Calculated properties

MnCl2 [P-3m1] | r²SCAN+U+rVV10 | volume: 22.8 Å^3/atom
triclinic ZnInAlTeSe3 [P1] | r²SCAN+rVV10 (remark: without LO-TO splitting) | top zone-centre optical mode: 357 cm⁻¹
P21/m Ta2Se3(10-1) on R3m InSe(0001) | r²SCAN+rVV10 (remark: this method failed a lab check: work of separation) | separation work: 0.29 J/m^2
orthorhombic CaW2B6 [Immm], neutral Ca on the W site (Ca(W)), 27-atom cell | GGA-PBEsol | density of states N(E) averaged over approximately EF ± 0.4 eV: 0.227 states/eV per atom
CrCoNiCuH4 [Cm] | r2SCAN meta-GGA | heat of formation: 0.09 eV per atom
tetragonal LaAu4Zn9 [I4/mcm] | r2SCAN meta-GGA | optical dielectric constant (real part, 633 nm): -12 | imaginary part of the dielectric constant at a wavelength of 633 nm: 24
LaScNi2Ga2 [P-3m1] | r2SCAN meta-GGA | ⟨q_Bader⟩(La): 1.47 e | ⟨q_Bader⟩(Sc): 1.52 e | ⟨q_Bader⟩(Ni): -0.92 e | ⟨q_Bader⟩(Ga): -0.57 e
orthorhombic Cu5Sb [Cmmm] | r2SCAN meta-GGA | DOS(EF): 0.29 per eV per atom
tetragonal Rb2AsF5 [I4mm], on the lattice of Cs2AsF5 | PET-MAD-S 1.6 (machine-learned potential) | lowest Γ-point phonon frequency excluding acoustic modes (imaginary reported as negative): -27.48 cm⁻¹
monoclinic C11H17N5O5 [C2] | HSE06 hybrid DFT | theoretical smallest direct gap: 4.04 eV | theoretical band gap in the presence of spin-orbit coupling: 4.04 eV
hexagonal Hf3Te4 [P6_3/m] | r²SCAN+rVV10 | crystal elongation from the Wulff construction: 1.16 | degree of flatness of the equilibrium particle shape: 1 | area fraction of the dominant facet family in the Wulff shape: 53 % | ⟨γ⟩_Wulff: 0.761 J/m^2 | E_f of a 5 nm nanoparticle: -0.702 eV per atom | equilibrium morphology sphericity: 0.95
BeSe [P42/mnm] | GGA-PBEsol | G_Hill: 35.26 GPa | Young's modulus (Voigt–Reuss–Hill average): 91.04 GPa | c11: 102.5 GPa | c12: 59.17 GPa | c13: 44.45 GPa
LiZr3TaN6 [Fdd2] | r2SCAN meta-GGA | theoretical band-gap energy: 0.96 eV
Li3NbO4 [P2/c], Nb vacancy | r²SCAN with HSE06 band edges (remark: further charges may be stable) | transition level (4−/5−) above Ev: 3.64 eV | transition level (4−/5−) below Ec: 1.84 eV
tetragonal Sr3GeO5 [P4/ncc], O vacancy (V(O)), site 4c at 0.25 0.25 0.21 | DD-RSH-CAM (remark: further charges may be stable) | double donor level (2+/+) above Ev: 3.92 eV | double donor level (2+/+) below Ec: 2.39 eV | donor level (+/0) above Ev: 5.15 eV | donor level (+/0) below Ec: 1.16 eV
cubic AgTlGeF6 [F-43m] | GGA-PBEsol | ε∞ (isotropic average): 2.740 | zero-frequency electronic refractive index (directional average): 1.655 | optical anisotropy Δn (ne − no): 0.000
tetragonal CaZn3In [I4mm] | DFT-LDA | density of states N(E) averaged over approximately EF ± 0.2 eV: 0.425 states/eV per atom
rhombohedral Ca2AsPS6 [R3], +0.5% biaxial strain in the (0001) plane | rVV10 (remark: without LO-TO splitting) | top zone-centre optical mode: 529 cm⁻¹
tetragonal CuInSiSe4 [I-4] | r²SCAN and r²SCAN+rVV10 | max. EO coefficient rij: 5.27 pm/V | max. electro-optic FOM (n³r): 109 pm/V | largest n³r divided by the dielectric constant along the field: 10.9 pm/V
monoclinic Cu2Al2Se3S [C2] | DD-RSH-CAM with spin-orbit coupling | theoretical band-gap energy: 3.16 eV
CaPt2O6 [P-31m] | r2SCAN meta-GGA | net magnetization: 0.22 Bohr magnetons per atom
monoclinic CsHgAsS3 [P2_1/c] | r²SCAN+rVV10 | minimum As–S interatomic distance: 2.22 Å | minimum Hg–S interatomic distance: 2.49 Å | minimum Cs–S interatomic distance: 3.51 Å
P-3m1 CaMg2Sb2(0001) on R-3m Sb2Te2Se(0001), fit 2 | r²SCAN+rVV10 with HSE06 band edges | valence band offset (CaMg2Sb2 relative to Sb2Te2Se): 0.376 eV | conduction band offset (CaMg2Sb2 relative to Sb2Te2Se): 1.34 eV
triclinic C17H12ClNO2 [P-1] | r2SCAN meta-GGA | r2SCAN band gap before spin-orbit correction: 1.78 eV